First-principles data

1. Gd<sub>2</sub>MnNi<sub>2</sub> in Immm: PBEsol (remark: another spin order may be lower) magnetic moment 11.55 μB/formula unit
2. Ti2WPt3 in P3m1: r²SCAN-L (remark: another spin order may be lower) magnetic moment 1.28 μB/formula unit
3. Bi<sub>2</sub>CoO<sub>6</sub> in P321: r2SCAN (remark: the magnetic order is undecided) magnetic moment 0.19 μB/formula unit
4. NaMnO<sub>2</sub> in P-1: HSE03 magnetic moment 0.00 μB/formula unit